First-principles data

Calculations on trigonal TiSi3C4 [P3m1] with LDA yield a hole mass (harmonic mean over directions) of 0.745 m_e.